Calculated properties

We ran r2SCAN meta-GGA on Ca2CuSi2 (space group C2/m) and found that its shear elastic modulus is 46.1 GPa, its modulus of elasticity in tension is 111 GPa, its ν is 0.20, its crystal density is 3.25 g/cm^3, its bulk modulus is 60.4 GPa and its universal anisotropy index (5G_V/GR + KV/KR − 6) is 0.22.
When tetragonal CrMnRh4Al2 (space group P4/mmm) is calculated with r2SCAN meta-GGA, the Vzz at the Cr nucleus is 1.96 ×10²¹ V/m², the quadrupole asymmetry parameter for chromium is 0.00, the Cr NQCC (absolute value) is 7.11 MHz, the highest nuclear quadrupole resonance frequency of chromium is 3.56 MHz, the Vzz at the Mn nucleus is -0.28 ×10²¹ V/m² and the quadrupole asymmetry parameter for manganese is 0.00.